compound; symmetry; system; experimental value; functional; bulk modulus [GPa]
wurtz-stannite Cu2MgS4Si; -; -; -; r²SCAN; 80
C2NbZr; P-3m1; -; -; GGA-PBEsol; 247
CuO7Zn6; R3m; -; -; MACE-MPA-0 (machine-learned potential); 127
ordered In0.5Al0.5N; R3m; -3% biaxial strain in the (0001) plane; -; GGA-PBEsol; 191
half-Heusler HfNiSn; F-43m; -; -; GGA-PBEsol; 141
BaTiF6; R-3m; -; -; r²SCAN; 59
Ge3W2; I4/mmm; -; -; GGA-PBEsol; 198
Be3GdNi2; P6/mmm; -; -; r²SCAN; 125
Cs2F6NaTl; Fm-3m; -; -; r²SCAN+rVV10; 44
MnSr3Te4; R-3m; -; -; r²SCAN+rVV10; 41
Pb; Fm-3m; -; bulk modulus 41 GPa; GGA-PBE; 40
GeO8Ru2Ti; Immm; -; -; SevenNet-0 (machine-learned potential); 219